SCAN run on Mo2Ta3Ti [P4/mmm] finished: volume of the unit cell = 99.96 Å³, number of formula units Z = 1